CrThOsO6 [P312]
functional: r²SCAN with spin-orbit coupling in second variation
magnetic anisotropy energy density K calculated with the r²SCAN functional: 5.45 MJ/m³
E$_{MAE}$/magnetic atom (r2SCAN): 1.953 meV
μ$_{orb}$ of the most magnetic atom (r2SCAN): -0.032 μ_B